DFT results

According to HSE12s, orthorhombic SrRu2Ga5 [Immm, no. 71] has a cell volume per atom of 18.6 Å3/atom.